Calculations on In1 Ni2 Y2 [Cmmm] with r2SCAN yield a plasma frequency of 4.33 eV, a rms Fermi velocity of 5.34 ×10⁵ m/s, a resistivity times mean free path of 14.6 ×10⁻¹⁶ Ω m², a lowest plasma frequency of 2.67 eV, a highest plasma frequency of 5.10 eV and a resistivity times mean free path along best axis of 10.4 ×10⁻¹⁶ Ω m².
With r2SCAN, we obtain for Ni1 Tb1 Zn1 [P-62m] a plasma frequency of 3.80 eV, a rms Fermi velocity of 3.71 ×10⁵ m/s, a resistivity times mean free path of 13.9 ×10⁻¹⁶ Ω m², a lowest plasma frequency of 3.22 eV, a highest plasma frequency of 4.75 eV and a resistivity times mean free path along best axis of 8.98 ×10⁻¹⁶ Ω m².
With r2SCAN, we obtain for YCo3Al2 [P6/mmm] a plasma frequency of 3.11 eV, a rms Fermi velocity of 2.99 ×10⁵ m/s, a resistivity times mean free path of 17.5 ×10⁻¹⁶ Ω m², a lowest plasma frequency of 1.99 eV, a highest plasma frequency of 4.60 eV and a resistivity times mean free path along best axis of 9.36 ×10⁻¹⁶ Ω m².
With r2SCAN, we obtain for TiAuIn [P63/mmc] a plasma frequency of 3.21 eV, a rms Fermi velocity of 4.17 ×10⁵ m/s, a resistivity times mean free path of 21.0 ×10⁻¹⁶ Ω m², a lowest plasma frequency of 3.18 eV, a highest plasma frequency of 3.26 eV and a resistivity times mean free path along best axis of 20.3 ×10⁻¹⁶ Ω m².
Calculations on Mo2 Nb1 Ta2 [C2/m] with r2SCAN yield a plasma frequency of 5.67 eV, a rms Fermi velocity of 5.32 ×10⁵ m/s, a resistivity times mean free path of 8.88 ×10⁻¹⁶ Ω m², a lowest plasma frequency of 5.52 eV, a highest plasma frequency of 5.93 eV and a resistivity times mean free path along best axis of 8.34 ×10⁻¹⁶ Ω m².
Calculations on C9 Ti10 [C2/c] with r2SCAN yield a plasma frequency of 2.43 eV, a rms Fermi velocity of 3.10 ×10⁵ m/s, a resistivity times mean free path of 29.1 ×10⁻¹⁶ Ω m², a lowest plasma frequency of 2.07 eV, a highest plasma frequency of 2.84 eV and a resistivity times mean free path along best axis of 22.2 ×10⁻¹⁶ Ω m².
Calculations on Al3 Cu3 Ti2 [Pmmm] with r2SCAN yield a plasma frequency of 3.35 eV, a rms Fermi velocity of 3.09 ×10⁵ m/s, a resistivity times mean free path of 14.5 ×10⁻¹⁶ Ω m², a lowest plasma frequency of 2.78 eV, a highest plasma frequency of 3.64 eV and a resistivity times mean free path along best axis of 12.1 ×10⁻¹⁶ Ω m².
Calculations on Ba1 Cu1 Ni1 Si1 [P-6m2] with r2SCAN yield a plasma frequency of 4.63 eV, a rms Fermi velocity of 5.53 ×10⁵ m/s, a resistivity times mean free path of 14.6 ×10⁻¹⁶ Ω m², a lowest plasma frequency of 1.68 eV, a highest plasma frequency of 5.54 eV and a resistivity times mean free path along best axis of 10.4 ×10⁻¹⁶ Ω m².
With r2SCAN, we obtain for Ga2 Sn5 Sr5 [C2/m] a plasma frequency of 2.63 eV, a rms Fermi velocity of 4.48 ×10⁵ m/s, a resistivity times mean free path of 35.6 ×10⁻¹⁶ Ω m², a lowest plasma frequency of 1.07 eV, a highest plasma frequency of 3.99 eV and a resistivity times mean free path along best axis of 17.3 ×10⁻¹⁶ Ω m².
With r2SCAN, we obtain for La3 Rh4 Si2 [C2/m] a plasma frequency of 2.94 eV, a rms Fermi velocity of 3.82 ×10⁵ m/s, a resistivity times mean free path of 22.8 ×10⁻¹⁶ Ω m², a lowest plasma frequency of 1.96 eV, a highest plasma frequency of 3.38 eV and a resistivity times mean free path along best axis of 17.6 ×10⁻¹⁶ Ω m².
Calculations on CaLaY2As4 [P2/m] with r2SCAN+rVV10 yield a plasma frequency of 2.77 eV, a rms Fermi velocity of 4.01 ×10⁵ m/s, a resistivity times mean free path of 28.0 ×10⁻¹⁶ Ω m², a lowest plasma frequency of 2.54 eV, a highest plasma frequency of 2.91 eV and a resistivity times mean free path along best axis of 25.6 ×10⁻¹⁶ Ω m².
Calculations on Br1 Hg4 In1 [P-1] with r2SCAN yield a plasma frequency of 1.48 eV, a rms Fermi velocity of 4.66 ×10⁵ m/s, a resistivity times mean free path of 120 ×10⁻¹⁶ Ω m², a lowest plasma frequency of 1.13 eV, a highest plasma frequency of 1.95 eV and a resistivity times mean free path along best axis of 71.1 ×10⁻¹⁶ Ω m².